Computed values

compound  space group  system  functional  change of the cell's net moment with one H atom added [μB]
tetragonal Pd7SnP2  I4/mmm  H interstitial  DFT-r2SCAN  0.00